Computed values

MgHgSi2P4 [I-4, tetragonal], Co_{Mg} center, defect formation energy minimized over growth conditions
functional: r2SCAN with HSE06 band edges
defect formation enthalpy with the Fermi energy at midgap: 1.50 eV

NaY(PO4)F [C2/m, monoclinic], Cr_{Y} center, defect formation energy minimized over growth conditions
functional: r2SCAN with HSE06 band edges
remark: further charges may be stable
defect formation enthalpy with the Fermi energy at midgap: 2.25 eV

CdP4 [P21/c], Ge on P's site, site 4e at 0.4 0.6 0.1, in the growth that favours it most
functional: r2SCAN with HSE06 band edges
defect formation enthalpy with the Fermi energy at midgap: 0.15 eV

BaMgO2 [P4/nmm, tetragonal], Va_{Ba} center, defect formation energy minimized over growth conditions
functional: r2SCAN with HSE06 band edges
remark: further charges may be stable
defect formation enthalpy with the Fermi energy at midgap: 0.81 eV

natrotantite (Na2Ta4O11), N_{O} center, Wyckoff 18e, fractional coordinates (0.75, 0, 0.25), defect formation energy minimized over allowed chemical potentials
functional: r2SCAN with HSE06 band edges
remark: further charges may be stable
defect formation enthalpy with the Fermi energy at midgap: 1.86 eV

LiVO2(TeO3) [P212121, orthorhombic], F_{O} center, 4a (0.18, 0.68, 0.08), allowed μi giving the lowest defect ΔHf
functional: r2SCAN with HSE06 band edges
remark: further charges may be stable
defect formation enthalpy with the Fermi energy at midgap: 0.24 eV

Ag2GeTeS2 [Imm2], N on Te's site, in the growth that favours it most
functional: r2SCAN+rVV10 with HSE06 band edges
defect formation enthalpy with the Fermi energy at midgap: 2.73 eV

MgSeO4 [Pnma, orthorhombic], S_{O} center, Wyckoff 4c, x = 0.12, y = 0.25, z = 0.79, at equilibrium with the competing phases the host would decompose into
functional: r2SCAN with HSE06 band edges
remark: further charges may be stable
defect formation enthalpy with the Fermi energy at midgap: 7.25 eV

NbS4 [C2/c, monoclinic], O_{S} center, Wyckoff position 8f (0.23, 0.31, 0.76), at the chemical potential limit most favorable to the defect
functional: r2SCAN+rVV10 with HSE06 band edges
remark: further charges may be stable
defect formation enthalpy with the Fermi energy at midgap: 1.60 eV

YSbS3 [P21/m], Y on Sb's site, in the growth that favours it most
functional: r2SCAN+rVV10 with HSE06 band edges
defect formation enthalpy with the Fermi energy at midgap: 0.10 eV

YOF [Pnma], interstitial F, in the growth that favours it most
functional: r2SCAN with HSE06 band edges
remark: further charges may be stable
defect formation enthalpy with the Fermi energy at midgap: 0.11 eV

InN, Zn_{In} center, μi fixed by the host's decomposition phases
functional: r2SCAN with HSE06 band edges
defect formation enthalpy with the Fermi energy at midgap: 1.87 eV